Computed values

Formula  System  Functional  Remark  Result
glassy aluminum-hafnium-oxygen (25 at.% Al, 12.5 at.% Hf and 62.5 at.% O)  bismuth replacing aluminum, site-averaged  HSE06  this method missed its lab check; a learned potential made the glass; only 1 of 6 sites gave a value  unrelaxed charge transition level from E_VBM, 0 → -1 in the 0 geometry 5.17 eV; vertical defect level below E_c, charge state 0 to -1 0.56 eV
a-GeO₂  native O interstitial (Oᵢ), mean over sites  HSE06  this method missed its lab check; a learned potential made the glass; often inside a band  unrelaxed charge transition level from E_VBM, -1 → -2 in the -1 geometry 5.62 eV; vertical defect level below E_c, charge state -1 to -2 -0.39 eV